[r²SCAN] chalcopyrite CdSnAs2 (I-42d), -0.8% biaxial strain in the (110) plane (remark: without LO-TO splitting): top optical phonon = 230 cm-1
[HSE] GexPd1−xS (x = 0.875) (Pnma), chemically disordered alloy (remark: The cell didn't keep the structure that is given, since its atoms moved up to 1.1 Å from their sites, so its values are those of a distorted form): theoretical band gap = 0.58 eV